Simulation summary

We ran r2SCAN+U on Ag2MnCl6 in P21/c and found that its magnetic moment at the Ag site is -0.23 μB and its magnetic moment at the Mn site is 3.85 μB.
When Hf1 K2 Te6 U2 in C2/m, No. 12 is calculated with r2SCAN+rVV10, the magnetic moment at the U site is 2.70 μB and the magnetic moment at the Hf site is 0.13 μB.
We ran r2SCAN on Cu1 F8 Zn2 in C2/m, No. 12 and found that its magnetic moment at the Cu site is 0.95 μB and its magnetic moment at the Zn site is -0.09 μB.
When Ba1 Ga2 Mg1 Rh1 in P4/mmm, No. 123 is calculated with r2SCAN, the magnetic moment at the Ba site is 0.08 μB and the magnetic moment at the Rh site is 0.13 μB.
We ran r2SCAN on Ce2 Hf1 N5 V1 in Cmc2$_{1}$, No. 36 and found that its magnetic moment at the V site is 0.52 μB.
When In1 La2 Ni9 in Cmmm, No. 65 is calculated with r2SCAN, the magnetic moment at the La site is -0.05 μB.
We ran r2SCAN+U on Mn1 Na3 O6 Y2 in C2/m, No. 12 and found that its magnetic moment at the Mn site is 3.41 μB.
We ran r2SCAN on Bi1 Ga2 La5 in I4/mcm, No. 140 and found that its magnetic moment at the Ga site is -0.04 μB.
We ran r2SCAN+U on Ba1 Be2 F8 Mn1 in C2/m, No. 12 and found that its magnetic moment at the Mn site is 4.21 μB.
We ran r2SCAN on Co2 Nb3 Si1 in Fd$\bar{3}$m, No. 227 and found that its magnetic moment at the Nb site is 0.05 μB and its magnetic moment at the Co site is 1.22 μB.
We ran r2SCAN on La1 Sc1 Zn2 in P4/mmm, No. 123 and found that its magnetic moment at the La site is 0.20 μB and its magnetic moment at the Sc site is 0.06 μB.
We ran r2SCAN on Ti2VW in F-43m and found that its magnetic moment at the V site is 1.13 μB and its magnetic moment at the W site is -0.44 μB.
When Rb3 Sc2 Se6 U1 in C2/m, No. 12 is calculated with r2SCAN+rVV10, the magnetic moment at the Sc site is 0.05 μB and the magnetic moment at the U site is 2.62 μB.
When O6 Pu1 Rb2 U1 in Fm$\bar{3}$m, No. 225 is calculated with r2SCAN, the magnetic moment at the U site is 0.05 μB and the magnetic moment at the Pu site is 3.55 μB.
When In1 O1 Sb1 Sc4 in Cmcm, No. 63 is calculated with r2SCAN, the magnetic moment at the In site is -0.04 μB and the magnetic moment at the Sb site is -0.03 μB.
We ran r2SCAN+U+rVV10 on Cs2VI5Cl in Cm and found that its magnetic moment at the V site is 1.51 μB and its magnetic moment at the Cl site is -0.04 μB.